DFT results

With r²SCAN, we obtain for Pb2NBr [R-3m, rhombohedral] a conventional cell volume (hexagonal axes) of 286.3 Å³, a number of formula units Z of 3 and a volume per atom of 23.85 Å³.
With PET-OMat-S (machine-learned potential), we obtain for Ti2NCl [P-6m2, hexagonal] a conventional cell volume of 50.59 Å³ and a number of formula units Z of 1.
Calculations on MgHg2Be2ZnS6 [Cm] with r²SCAN yield a conventional cell volume of 479.2 Å³, a number of formula units Z of 2 and a volume per atom of 19.97 Å³.
With SCAN, we obtain for C15 YRh2 a conventional cell volume of 416.4 Å³ and a number of atoms in the cell of 24.
Calculations on LaHF2 [R3m] with optB88-vdW yield a conventional cell volume (hexagonal axes) of 156.8 Å³ and a number of formula units Z of 3.
Calculations on Y6BiAs2P3 [C2/m, monoclinic] with r²SCAN yield a conventional cell volume (24 atoms) of 596.4 Å³.
With GGA-PBEsol, we obtain for Ag4WO5 [I4/m, tetragonal] a conventional cell volume (Z = 2) of 266.5 Å³.
Calculations on IrSi2 [Fm-3m, cubic] with GGA-PBEsol yield a conventional cell volume (12 atoms) of 182.9 Å³ and a volume per atom of 15.24 Å³.
Calculations on NiAl2 [Cmcm] with PET-OMat-S (machine-learned potential) yield a conventional cell volume (12 atoms) of 160.1 Å³ and a volume per atom of 13.34 Å³.
With r²SCAN, we obtain for TbMnSi [P4/nmm, tetragonal] a conventional cell volume of 116.3 Å³, a number of atoms in the cell of 6 and a volume per atom of 19.38 Å³.
Calculations on Zn3TiO5 [P63/mmc, hexagonal] with r²SCAN yield a conventional cell volume of 222.8 Å³, a number of formula units Z of 2 and a volume per atom of 12.38 Å³.
With HSE, we obtain for Na21CaZr12O35(NO2) [Pm, monoclinic] a conventional cell volume (72 atoms) of 920.2 Å³ and a volume per atom of 12.78 Å³.
Calculations on Mo2TcSe4 [P-1] with r²SCAN yield a conventional cell volume (14 atoms) of 308.4 Å³ and a volume per atom of 22.03 Å³.
Calculations on Ga2CrS4 [C2/m] with r2SCAN+rVV10 yield a conventional cell volume (Z = 2) of 281.5 Å³.
With r²SCAN, we obtain for CoNi2Be3 [P-3m1, trigonal] a conventional cell volume (Z = 1) of 51.36 Å³.
Calculations on Sc4Al3Ru [Im-3m, cubic] with GGA-PBEsol yield a conventional cell volume of 287.9 Å³ and a number of formula units Z of 2.
With GGA-PBEsol, we obtain for Cs2SiSe4 [C2/m, monoclinic] a conventional cell volume of 971.3 Å³, a number of atoms in the cell of 28 and a volume per atom of 34.69 Å³.
Calculations on LiTlCaO3 [C2/m, monoclinic] with r²SCAN yield a conventional cell volume of 304.8 Å³ and a number of atoms in the cell of 24.
Calculations on K2Pb2S3 [C2/m] with HISS yield a conventional cell volume (14 atoms) of 457.7 Å³ and a volume per atom of 32.70 Å³.
With MACE-MPA-0 (machine-learned potential), we obtain for InAl4P5 [Imm2] a conventional cell volume of 435.6 Å³ and a number of formula units Z of 2.
Calculations on TiMoRe [P-3m1] with r²SCAN yield a conventional cell volume (6 atoms) of 91.08 Å³ and a volume per atom of 15.18 Å³.
With r²SCAN, we obtain for La4N2O3 [C2/m, monoclinic] a conventional cell volume (18 atoms) of 348.3 Å³.
With GGA-PBEsol, we obtain for Co2PtNi3 [R-3m, rhombohedral] a conventional cell volume (hexagonal axes) of 405.6 Å³ and a number of formula units Z of 6.
With r²SCAN, we obtain for inverse Heusler Fe2RuSi a conventional cell volume of 191.4 Å³, a number of formula units Z of 4 and a volume per atom of 11.96 Å³.